First-principles data

compound & space group & system & experiment & functional & result \\
\hline
monolayer BiOBr on 1T-TaS2 & - & - & - & r2SCAN+rVV10 & rigid work of separation 0.233 J/m2; vertical distance between the monolayer and the surface 3.306 Å; contact work function 5.203 eV \\
Rh6YP4 & P-6, #174 & - & - & DFT (r2SCAN) & volume 14 Å³ per atom \\
TiPoO4 & P2_12_12, #18 & - & - & r2SCANh & net magnetization 0.0 μB per atom \\
Cr3Sr2O8 & P-1, #2 & - & - & r2SCAN+U & valence band effective density of states Nv at 300 K 1.6e+20 cm⁻³; energy separation to the next valence band of the same spin 0.11 eV; energy spacing ΔE between the α- and β-spin valence-band tops 1.15 eV \\
Ba2Ir0.267Sn0.733O4 & I4/mmm & random alloy & - & hybrid DFT (HSE06) & calculated energy gap 1.2 eV \\
In2AgNaS4 & Imma, #74 & - & - & DFT (r2SCAN) & net magnetization 0.0 μB per atom \\
(1 0 0)-oriented Zn5PtLa6 surface & Cmmm, #65 & 7.8 Å film & - & DFT-PBEsol & surface energy 0.9 J/m2 \\
Fe(BC4N4)2·2H2O & I-42d, #122 & - & - & r2SCAN+rVV10 & CBM effective mass 36.00 m_e \\
TiCdBr6 & R-3, #148 & - & - & optB88-vdW & calculated energy gap 1.1 eV \\
RhYO3 & Cmcm, #63 & - & - & DFT (r2SCAN) & occupation n_4d per Y atom 1.2; band center ε_4d − E_VBM of occupied Y states -4.65 eV; occupation n_4d per Rh atom 7.3; band center ε_4d − E_VBM of occupied Rh states -2.82 eV; occupation n_2p per O atom 4.9; band center ε_2p − E_VBM of occupied O states -4.27 eV \\
KNaCd3O4 & Cm & - & - & hybrid DFT (HSE06) & calculated energy gap 1.7 eV \\
IrAsBr2 & P3m1, #156 & - & - & r2SCAN+rVV10 shifted to the HSE06 gap & refractive index in the long-wavelength limit 2.73; electronic part of the relative permittivity (εel) 7.46; RI at 589 nm 2.99; Δn (long-wavelength limit) 0.016; refractive-index anisotropy at 589 nm 0.062; E_onset (direct absorption, α = 1/μm) 2.81 eV \\
Ba2IrPd3Sn4 & P-4m2 & - & - & DFT (r2SCAN) & average Bader charge of Ba 1.29 e; average Bader charge of Ir -1.09 e; average Bader charge of Pd -0.81 e; average Bader charge of Sn 0.24 e \\
MgZn2Br6·6H2O & Immm, #71 & - & - & r2SCAN+rVV10 & hole effective mass along the a axis 1.3 m_e; hole effective mass along [001] 13 m_e; b-axis hole effective mass 15 m_e \\
BaSi7P10 & P1, #1 & - & - & a thermal average over PBEsol's bands (fitted to HSE06's) & electron conductivity effective mass (HSE06) 0.379 m_e \\
Cr5B3 & I4/mcm & (001) surface, ending in half a plane of B over 2 Cr & Cr5B3 (I4/mcm): work function 2.74 eV (298 K) & DFT (r2SCAN) & WF 4.8 eV \\